DFT results

Formula & Space group & Method & Remark & Result \\
\hline
Hf1 Sb1 Zn2 & I-4m2 & OFR2 & - & unit cell volume (8 atoms) 142.8 Å³ \\
Mg6 S5 Te1 & Cm & rVV10 & - & volume of the unit cell (24 atoms) 615.6 Å³ \\
Cd1 Cs2 Ge1 O3 S1 & P1 & PBEsol & - & volume of the unit cell 176.9 Å³; number of formula units Z 1; volume per atom 22.12 Å³ \\
carobbiite (KF) & - & PBEsol & - & unit cell volume 149.7 Å³; number of formula units Z 4 \\
Nb1 Te3 & Cmcm & vdW-DF-cx & - & unit cell volume (Z = 4) 418.3 Å³ \\
cryolite-type K3YF6 & P2_1/c & HSEsol & - & cell volume V (20 atoms) 363.8 Å³ \\
S2 Sb1 Y3 & P-3m1 & r2SCAN & - & volume of the conventional unit cell 142.9 Å³; number of atoms in the cell 6 \\
In3Te2 & R-3m & r²SCAN+rVV10 & - & unit cell volume (hexagonal axes) 452.1 Å³; number of atoms in the cell 15; volume per atom 30.14 Å³ \\
Al2 Ga3 In1 Sb6 & Cm & PBEsol & - & unit cell volume (Z = 2) 713.1 Å³ \\
ordered AlSeBr0.25Cl0.25I0.5 & P1 & r²SCAN+D3(BJ) & - & cell volume V 362.9 Å³; number of atoms in the cell 12 \\
P1 Pd1 Sr1 & P-6m2 & HISS & - & unit cell volume (Z = 1) 65.69 Å³; volume per atom 21.90 Å³ \\
Ac3MoO6Cl3 & P63/m & r2SCAN & - & unit cell volume (Z = 2) 452.4 Å³ \\
V2O5 & C2/c & r²SCAN+rVV10 & - & conventional cell volume 850.9 Å³; number of formula units Z 12; volume per atom 10.13 Å³ \\
Ba4 Ca4 Ga1 Sn3 & P1 & PET-OMAD-S (machine-learned potential) & - & unit cell volume (12 atoms) 438.3 Å³ \\
Ca2 Ga1 Sb1 & Amm2 & LAK & - & unit cell volume (8 atoms) 229.6 Å³; volume per atom 28.70 Å³ \\
As1 Ga3 In1 Sb3 & Amm2 & PBEsol & doubtful: two programs disagree under PBEsol & volume of the unit cell 456.1 Å³; number of formula units Z 2 \\